| formula | symmetry | system | method | remark | result |
|---|---|---|---|---|---|
| yttrium scandium oxide (Y3ScO6) | Cmc2_1, #36 | chlorine-for-oxygen substitution (ClO), Wyck. 8b, frac. coords. 0.16 0.01 0.27 | r2SCAN with HSE06 band edges | further charges may be stable | no. of unpaired e⁻ (charge +1) 0.00; no. of unpaired e⁻ (charge 0) 1 |
| Zn3TeS2 | Cc, #9 | lithium-for-zinc substitution (LiZn), position 4a, x/a = 0.04, y/b = 0.24, z/c = 0.5 | r2SCAN with HSE06 band edges | further charges may be stable | no. of unpaired e⁻ (charge 0) 1; no. of unpaired e⁻ (charge -1) 0.00 |
| Ti3WP6O24 | R3, #146 | fluorine-for-oxygen substitution (FO), Wyck. 9b, frac. coords. 0.02 0.82 0.05 | r2SCAN with HSE06 band edges | further charges may be stable | no. of unpaired e⁻ (charge +1) 0.00; no. of unpaired e⁻ (charge 0) 1 |
| lanthanum aluminum oxide (La4Al2O9) | P2_1/c, #14 | aluminum-site vacancy (VAl), Wyckoff position 4e at (0.15, 0.19, 0.62) | r2SCAN with HSE06 band edges | - | no. of unpaired e⁻ (charge +2) 1; no. of unpaired e⁻ (charge +1) 0.00; no. of unpaired e⁻ (charge 0) 1; no. of unpaired e⁻ (charge -1) 0.00; no. of unpaired e⁻ (charge -3) 0.00 |
| C18H18Br2N2 | P2_1/c, #14 | carbon-site vacancy (VC), Wyckoff position 4e at (0.19, 0.09, 0.39) | r2SCAN+rVV10 with HSE06 band edges | - | no. of unpaired e⁻ (charge 0) 0.00; no. of unpaired e⁻ (charge -1) 1; no. of unpaired e⁻ (charge -2) 0.00 |
| Na2LuMoO8P | Ibca, #73 | zirconium-for-lutetium substitution (ZrLu) | r2SCAN with HSE06 band edges | further charges may be stable | no. of unpaired e⁻ (charge +1) 0.00; no. of unpaired e⁻ (charge 0) 1 |
| copper titanium telluride (Cu2TiTe3) | C2/m, #12 | iodine-for-tellurium substitution (ITe), Wyckoff site 4i, x = 0.09, y = 0, z = 0.83 | r2SCAN with HSE06 band edges | - | no. of unpaired e⁻ (charge +1) 0.00; no. of unpaired e⁻ (charge 0) 1 |
| Sr6SeS5 | C2/m, #12 | nitrogen-for-selenium substitution (NSe) | r2SCAN+rVV10 with HSE06 band edges | - | no. of unpaired e⁻ (charge +1) 2; no. of unpaired e⁻ (charge 0) 1; no. of unpaired e⁻ (charge -1) 0.00 |
| Hf2TiS6 | C2/m | V on Hf's site | r2SCAN+rVV10 with HSE06 band edges | - | no. of unpaired e⁻ (charge +1) 0.00; no. of unpaired e⁻ (charge 0) 1; no. of unpaired e⁻ (charge -1) 2 |
| ecandrewsite (zinc metatitanate) | - | cerium-for-zinc substitution (CeZn) | r2SCAN with HSE06 band edges | - | no. of unpaired e⁻ (charge +2) 0.00; no. of unpaired e⁻ (charge +1) 1 |
| low-pressure magnesium boron nitride | - | magnesium-site vacancy (VMg), 4f site at (1/3, 2/3, 0.12) | r2SCAN with HSE06 band edges | - | no. of unpaired e⁻ (charge 0) 0.00; no. of unpaired e⁻ (charge -1) 1; no. of unpaired e⁻ (charge -2) 0.00 |
| perovskite lanthanum scandate | - | scandium on the lanthanum site (ScLa) | r2SCAN with HSE06 band edges | - | no. of unpaired e⁻ (charge +2) 0.00; no. of unpaired e⁻ (charge +1) 1; no. of unpaired e⁻ (charge 0) 0.00; no. of unpaired e⁻ (charge -1) 1 |